| formula | symmetry | method | result |
|---|---|---|---|
| cobalt tantalate | C2/c, no. 15 | r2SCAN+U | cell volume V 425.5 Å³; number of atoms in the cell 36 |
| ScPt2Cu | I4/mmm, no. 139 | DFT (PBEsol) | unit cell volume 119.5 Å³; number of formula units Z 2; volume per atom 14.93 Å³ |
| Y2NiZnSi2 | Pmm2, no. 25 | AM05 | unit cell volume 110.0 Å³; number of atoms in the cell 6; volume per atom 18.34 Å³ |
| CaCu2Al | R-3m, no. 166 | DFT (r2SCAN) | volume of the unit cell (hexagonal axes) 230.5 Å³; number of atoms in the cell 12 |
| BeHgS2 | Pmc21, no. 26 | DFT (r2SCAN) | conventional cell volume (8 atoms) 155.2 Å³ |
| Sr4GeSb | C2/c, no. 15 | DFT (r2SCAN) | volume of the unit cell 916.1 Å³; number of formula units Z 4 |
| Ba3MgN2O | P4/mmm, no. 123 | hybrid DFT (HSE06) | cell volume V (7 atoms) 159.8 Å³ |
| AlSeF | C2/m, no. 12 | DFT-LDA | conventional cell volume 211.7 Å³; number of formula units Z 4 |
| Li2N2S3O3 | C2, no. 5 | DFT-LDA | cell volume 251.3 Å³; number of formula units Z 2 |
| In2Ga2BAs5 | Cm | DFT (PBEsol) | volume of the unit cell 450.2 Å³; number of atoms in the cell 20; volume per atom 22.51 Å³ |
| BaHgBiH | P4/nmm, no. 129 | hybrid DFT (HSE06) | volume of the conventional unit cell 208.9 Å³; number of atoms in the cell 8 |
| BiRuF6 | R-3, no. 148 | DFT (r2SCAN) | conventional cell volume (hexagonal axes, 24 atoms) 362.4 Å³ |